Within PBE+U, Al8 Ga8 Gd6 Pd7 (Fm-3m) (remark: another spin order may be lower) is found to have a total magnetic moment per formula unit of 45.65 μB.
Be1 Ir2 Mg2 (P4/mbm) was studied in r2SCAN (remark: the magnetic order is undecided), where its total magnetic moment per formula unit equals 0.00 μB.